Q: What does r²SCAN shifted to the HSE06 gap give for KTlCr2O8 (P-3, #147)?
A: The E_onset (direct absorption, α = 1/μm) is 3.57 eV, the calculated E_onset − E_g is 0.13 eV, the E_onset (direct absorption, α = 10/μm) is 3.72 eV, the 589 nm absorption coefficient due to k-conserving transitions is 0.00 per μm and the ideal solar cell efficiency for a 0.5 μm thick absorber with direct absorption only is 0.9 %.

Q: What does r²SCAN+rVV10 shifted to the HSE06 gap give for LuSCl (Pmmn, #59)?
A: The E_onset (direct absorption, α = 1/μm) is 4.62 eV, the calculated E_onset − E_g is 0.76 eV, the E_onset (direct absorption, α = 10/μm) is 4.68 eV, the 589 nm absorption coefficient due to k-conserving transitions is 0.00 per μm and the ideal solar cell efficiency for a 0.5 μm thick absorber with direct absorption only is 0.0 %.

Q: What does r²SCAN+rVV10 shifted to the HSE06 gap give for K3Tm2YSe6 (C2/m, #12) (remark: 4f levels left out)?
A: The E_onset (direct absorption, α = 1/μm) is 3.66 eV, the calculated E_onset − E_g is 0.90 eV, the E_onset (direct absorption, α = 10/μm) is 3.74 eV, the 589 nm absorption coefficient due to k-conserving transitions is 0.00 per μm and the ideal solar cell efficiency for a 0.5 μm thick absorber with direct absorption only is 0.5 %.

Task: estimate the r²SCAN+rVV10 shifted to the HSE06 gap result for C19H14NOPS (P-1, #2).
Answer: E_onset (direct absorption, α = 1/μm) 4.08 eV, calculated E_onset − E_g 0.02 eV, E_onset (direct absorption, α = 10/μm) 4.10 eV, 589 nm absorption coefficient due to k-conserving transitions 0.00 per μm and ideal solar cell efficiency for a 0.5 μm thick absorber with direct absorption only 0.0 %

Q: What does r²SCAN+rVV10 shifted to the HSE06 gap give for C12H9Br2O4P (Pc)?
A: The E_onset (direct absorption, α = 1/μm) is 5.05 eV, the calculated E_onset − E_g is 0.06 eV, the E_onset (direct absorption, α = 10/μm) is 5.16 eV, the 589 nm absorption coefficient due to k-conserving transitions is 0.00 per μm and the ideal solar cell efficiency for a 0.5 μm thick absorber with direct absorption only is 0.0 %.

Q: What does r²SCAN+U shifted to the HSE06 gap give for FrCr(CO3)2 (R-3, #148)?
A: The E_onset (direct absorption, α = 1/μm) is 4.75 eV, the calculated E_onset − E_g is 0.10 eV, the E_onset (direct absorption, α = 10/μm) is 4.82 eV, the 589 nm absorption coefficient due to k-conserving transitions is 0.00 per μm and the ideal solar cell efficiency for a 0.5 μm thick absorber with direct absorption only is 0.0 %.

Task: estimate the r²SCAN+rVV10 shifted to the HSE06 gap result for C15H14F2O3S (P-1, #2).
Answer: E_onset (direct absorption, α = 1/μm) 4.92 eV, calculated E_onset − E_g 0.01 eV, E_onset (direct absorption, α = 10/μm) 5.10 eV, 589 nm absorption coefficient due to k-conserving transitions 0.00 per μm and ideal solar cell efficiency for a 0.5 μm thick absorber with direct absorption only 0.0 %

Task: estimate the r²SCAN shifted to the HSE06 gap result for BaMgHF3 (Cmcm, #63).
Answer: E_onset (direct absorption, α = 1/μm) 6.20 eV, calculated E_onset − E_g 0.14 eV, E_onset (direct absorption, α = 10/μm) 6.21 eV, 589 nm absorption coefficient due to k-conserving transitions 0.00 per μm and ideal solar cell efficiency for a 0.5 μm thick absorber with direct absorption only 0.0 %